DFT-r2SCAN run on HfZr3Sb4 in P3m1 finished: position of the reflectivity dip = 500 nm, reflectance at the dip minimum = 41 %
DD-r2SCANH+SOC run on K2NbO6Ta in Imm2, no. 44, -1% biaxial strain in the (010) plane (remark: doubtful: the cell's symmetry or starting geometry may have kept it from a lower structure) finished: theoretical band-gap energy = 3.65 eV [experiment: unstrained KTa0.5Nb0.5O3 (alloy): band gap = 3.6 eV]
DFT-r2SCAN run on Pd5SeZn in P4/mmm, no. 123 finished: intrinsic resistivity at 300 K = 29.0 μΩ·cm
DFT-HSE06 run on Al2Te5 in I4/m, no. 87 finished: theoretical band-gap energy = 1.79 eV
r2SCAN+U run on MoO6Sc3 in R-3, no. 148 finished: bulk modulus B0 = 185 GPa
DFT-r2SCAN run on Mo2Ti3Zr in P4/mmm, no. 123 finished: dNN(Ti–Mo) = 2.65 Å, dNN(Zr–Ti) = 3.05 Å
DFT-r2SCAN run on Al2Ge2Y in P-3m1, no. 164 finished: RMS Fermi velocity vF,rms = 8.11 10⁵ m/s, plasma frequency for light polarized along a = 5.78 eV, plasma frequency along the b axis = 5.78 eV, plasma frequency for light polarized along c = 1.81 eV
rVV10 run on HfS2SnTe2 in P3m1, no. 156 finished: average volume per atom = 27.8 Å³ per atom
r2SCAN + SOC run on tetradymite-type Sb2Te2Se in R-3m (remark: The undoped crystal's own electrons and holes change the coefficient by 10 μV/K or more up to 10¹⁸ per cm³ at 300 K, up to 10¹⁹ at 600 K and up to 10²⁰ at 900 K, and the second set's often at heavier doping and lower temperature too. Those values hang on the gap, and on giving electrons and holes the same relaxation time. r2SCAN usually makes a gap too narrow. HSE06 gives these bands a gap of 0.03 eV) finished: undoped Seebeck coefficient at 300 K = -33 uV/K
DFT-PBEsol run on Pb2SnS3 in Imm2, (010) surface, 8.8 Å film finished: conduction band minimum below the vacuum level = 3.40 eV
DFT-r2SCAN run on NiRhSr2Zn6 in Fm-3m, no. 225 finished: nickel 3d occupation number per atom = 9.1, centre of gravity of the occupied Ni 3d states with respect to the Fermi energy = -2.10 eV, rhodium 4d occupation number per atom = 8.9, centre of gravity of the occupied Rh 4d states with respect to the Fermi energy = -2.57 eV, zinc 3d occupation number per atom = 10, centre of gravity of the occupied Zn 3d states with respect to the Fermi energy = -7.15 eV
DFT-r2SCAN run on AuBaGe3Sr in Fmmm, no. 69 finished: DOS at EF with SOC = 0.17 per eV per atom